## GaKC₂O₆ [R3̄], cell parameters taken from KAlC₂O₆
AM05 results
calculated smallest valence-to-conduction band gap at the same k-point: 4.750 eV

## half-Heusler SnAuSc, under 2 GPa
HSEsol results
calculated smallest valence-to-conduction band gap at the same k-point: 1.774 eV

## MgBeZn2Te4 [P3m1], (11-20) surface, 8.5 Å film
DFT (PBEsol) results
calculated smallest valence-to-conduction band gap at the same k-point: 2.353 eV

## Ag₂KPTe₄ [I4̄2m]
hybrid DFT (HSE06) results
calculated smallest valence-to-conduction band gap at the same k-point: 0.936 eV
hole effective mass mh* harmonically averaged over directions: 0.525 m_0

## Ir₂I₅Br [Cm]
DD-r²SCANH+SOC results
calculated smallest valence-to-conduction band gap at the same k-point: 2.498 eV

## AuAgCs₆O₂ [P6̄m2]
LAK results
calculated smallest valence-to-conduction band gap at the same k-point: 1.705 eV

## ZnS [P3m1], -2% (101̄0) biaxial strain
hybrid DFT (HSE06) results
calculated smallest valence-to-conduction band gap at the same k-point: 3.453 eV
observed: unstrained ZnS (zincblende, F-43m): band gap 3.8 eV (direct)

## InGaO3 [Cmc21]
r²SCAN+D4 results
calculated smallest valence-to-conduction band gap at the same k-point: 2.305 eV
observed: InGaO3 (β-Ga2O3 type, C2/m): band gap 3.3 eV (approximate)